Computed values

crystal, space group, functional, remark, result
Ag1 La1 O7 Ta2, "P4/mmm, no. 123", SevenNet-l3i5 (machine-learned potential), -, unit-cell volume 167.6 Å³; number of formula units Z 1
Co1 Rh2 W1, "Ama2, no. 40", HSE12, doubtful, unit-cell volume 215.9 Å³; number of atoms in the cell 16; volume per atom 13.49 Å³
CmSb5O12, "R-3m, no. 166", r²SCAN, -, "unit-cell volume (hexagonal axes, 54 atoms) 749.5 Å³"
F4 Pd1 Ra1, "Cmc2_1, no. 36", r²SCAN, -, unit-cell volume 406.6 Å³; number of formula units Z 4